## MgZn$_{3}$O$_{4}$ in Pm$\bar{3}$m
GGA-PBEsol results
cell volume V (8 atoms): 76.99 Å³
volume per atom: 9.624 Å³